DFT results

[r2SCAN] AgCrMnS₄ (space group Imma): nearest neighbours (Mn–S) = 2.38 Å, nearest neighbours (Cr–S) = 2.40 Å, nearest neighbours (Ag–S) = 2.44 Å
[r2SCAN] CaN₂(101) surface (space group I4/mmm), a half layer of N termination above a half layer of N and Ca: surface energy = 0.89 J/m2